monoclinic La3VO5(OH)3 [P21/m, #11] was studied in r2SCAN+U, where its rate of change of the band gap with pressure equals -27.6 meV/GPa, its calculated volume deformation potential of the band gap aV equals 2.61 eV, its calculated direct band gap deformation potential ∂Eg,dir/∂ln V equals 2.53 eV, its normalized volume derivative of the magnetic moment, (V/M)(dM/dV) equals 0.28 and its bulk modulus equals 94.4 GPa. monoclinic Sr3CuMnO6 [C2/c, #15] was studied in r2SCAN+U, where its rate of change of the band gap with pressure equals 0.1 meV/GPa, its calculated volume deformation potential of the band gap aV equals -0.02 eV, its calculated direct band gap deformation potential ∂Eg,dir/∂ln V equals -0.45 eV, its normalized volume derivative of the magnetic moment, (V/M)(dM/dV) equals 0.29 and its bulk modulus equals 111 GPa. monoclinic SrCaMgSi2O7 [P21, #4] was studied in r²SCAN, where its rate of change of the band gap with pressure equals 44.5 meV/GPa, its calculated volume deformation potential of the band gap aV equals -4.13 eV, its calculated direct band gap deformation potential ∂Eg,dir/∂ln V equals -4.02 eV and its bulk modulus equals 92.8 GPa. Within r²SCAN, tetragonal ordered TaMnIrGa0.5Al0.5 [P-4m2, #115] is found to have a rate of change of the band gap with pressure of -7.7 meV/GPa, a calculated volume deformation potential of the band gap aV of 1.96 eV, a calculated direct band gap deformation potential ∂Eg,dir/∂ln V of 1.76 eV and a bulk modulus of 254 GPa. trigonal SiAs4Te7 [P-3m1, #164] was studied in r2SCAN+rVV10, where its rate of change of the band gap with pressure equals -118 meV/GPa, its calculated volume deformation potential of the band gap aV equals 3.79 eV, its calculated direct band gap deformation potential ∂Eg,dir/∂ln V equals 2.75 eV and its bulk modulus equals 32.0 GPa. orthorhombic K2S3O6 [Pnma, #62] was studied in r²SCAN, where its rate of change of the band gap with pressure equals -36.1 meV/GPa, its calculated volume deformation potential of the band gap aV equals 0.64 eV, its calculated direct band gap deformation potential ∂Eg,dir/∂ln V equals 0.64 eV and its bulk modulus equals 17.7 GPa. Within r2SCAN+rVV10, monoclinic C4H12CoN2O6S2 [P21/c, #14] is found to have a rate of change of the band gap with pressure of -11.8 meV/GPa, a calculated volume deformation potential of the band gap aV of 0.26 eV, a calculated direct band gap deformation potential ∂Eg,dir/∂ln V of 0.40 eV, a normalized volume derivative of the magnetic moment, (V/M)(dM/dV) of 0.00 and a bulk modulus of 21.8 GPa. Within r2SCAN+rVV10, mackinawite (FeS) [P4/nmm, #129] is found to have a rate of change of the band gap with pressure of -61.5 meV/GPa, a calculated volume deformation potential of the band gap aV of 1.62 eV, a calculated direct band gap deformation potential ∂Eg,dir/∂ln V of 1.39 eV, a normalized volume derivative of the magnetic moment, (V/M)(dM/dV) of 0.21 and a bulk modulus of 26.4 GPa. Measurements on FeS (troilite) find a bulk modulus of 82 GPa (single crystal, isothermal, diamond-anvil XRD).